TaVC2 (R-3m) | DFT (PBE) | unit cell volume (hexagonal axes): 121.9 Å³ | number of formula units Z: 3
tetragonal ordered CsSrP0.5As0.5 (P4mm, #99) | PBEsol+D3(BJ) | unit cell volume (6 atoms): 217.3 Å³ | volume per atom: 36.21 Å³
orthorhombic Ta2AuS4 (Imm2, #44) | r2SCAN meta-GGA | unit cell volume: 298.3 Å³ | number of formula units Z: 2 | volume per atom: 21.31 Å³
orthorhombic Hg2CuSe3 (Imm2, #44) | r2SCAN meta-GGA | unit cell volume (12 atoms): 310.4 Å³